compound; space group; functional; result
Li2MgCl4; Imma; r2SCAN+rVV10; "unit cell volume (Z = 4) 553.6 Å³; volume per atom 19.77 Å³"
Ca2Cd3ZnO6; C2; GGA-PBEsol; "cell volume 459.2 Å³; number of formula units Z 2"
rutile-type WO2; -; r²SCAN; "volume of the conventional unit cell 66.53 Å³; number of atoms in the cell 6; volume per atom 11.09 Å³"
Li2AcAlSe3S; Cm, No. 8; SCAN+rVV10; unit-cell volume (16 atoms) 365.7 Å³